Simulation summary

Q: What does hybrid DFT (HSE06) give for PbNb$_{3}$S$_{6}$ (No. 193)?
A: The theoretical band gap with SOC is 0.00 eV.

Task: estimate the DFT (r2SCAN) result for Ca$_{2}$CoIr$_{2}$ (No. 71).
Answer: theoretical band gap with SOC 0.00 eV

Task: estimate the r2SCAN's bands with HSE06's correction to the gap (with spin-orbit coupling) result for orthorhombic germanium monosulfide (No. 62) (temperature: 300, carriers: holes, doping: 19).
Answer: theoretical band gap with SOC 1.69 eV
Experiment gives it a band gap of 1.65 eV.

Q: What does r2SCANh give for Ag$_{14}$CuIn$_{6}$Ga$_{7}$O$_{28}$ (No. 147)?
A: The theoretical band gap with SOC is 1.25 eV, the ρ$_{calc}$ is 7.30 g/cm^3 and the E$_{compound}$ − E$_{competing}$ phases is 52 meV/atom.

Q: What does hybrid DFT (HSE06) give for Ba$_{5}$Hf$_{3}$C$_{2}$O$_{10}$ (No. 51)?
A: The theoretical band gap with SOC is 3.69 eV.

Task: estimate the DFT (r2SCAN) result for Y$_{3}$Zr$_{3}$CuTe$_{2}$ (No. 189).
Answer: theoretical band gap with SOC 0.00 eV

Task: estimate the hybrid DFT (HSE06) result for HfZrTiPd$_{4}$P$_{4}$ (No. 6).
Answer: theoretical band gap with SOC 0.00 eV

Task: estimate the DFT (r2SCAN) result for Ce1 Cu2 Sn2 (P4/nmm).
Answer: theoretical band gap with SOC 0.00 eV

Q: What does DFT (r2SCAN) give for MnSbS$_{2}$ (No. 166)?
A: The theoretical band gap with SOC is 0.00 eV.

Q: What does DFT (r2SCAN) give for TiIrCuZn (No. 216)?
A: The theoretical band gap with SOC is 0.00 eV.

Q: What does hybrid DFT (HSE06) give for a disordered solid solution of Cu$_{0.5}$Ag$_{1.5}$ZnSiS$_{4}$ (No. 7)?
A: The theoretical band gap with SOC is 2.91 eV, the theoretical lowest direct bandgap is 3.03 eV and the theoretical band gap bowing parameter is 0.41 eV.

Q: What does hybrid DFT (HSE06) give for Au$_{3}$InBiSb (No. 11)?
A: The theoretical band gap with SOC is 0.00 eV.

Q: What does hybrid DFT (HSE06) give for Y$_{4}$Sn$_{2}$C (No. 139)?
A: The theoretical band gap with SOC is 0.00 eV.

Task: estimate the DFT (r2SCAN) result for Ta$_{2}$Pd$_{9}$Au (No. 123).
Answer: theoretical band gap with SOC 0.00 eV

Q: What does hybrid DFT (HSE06) give for Ba3CaSb2O6 (P-3m1)?
A: The theoretical band gap with SOC is 0.00 eV.

Q: What does hybrid DFT (HSE06) give for a disordered solid solution of CuGa$_{0.367}$Sc$_{0.633}$O$_{2}$ (No. 166)?
A: The theoretical band gap with SOC is 3.24 eV, the theoretical lowest direct bandgap is 3.77 eV and the theoretical band gap bowing parameter is 1.05 eV.

Q: What does DFT (r2SCAN) give for Pt$_{6}$Cu$_{5}$Ga (No. 71)?
A: The theoretical band gap with SOC is 0.00 eV.

Task: estimate the r2SCAN+rVV10 result for La4IrPTe2 (P2/m).
Answer: theoretical band gap with SOC 0.00 eV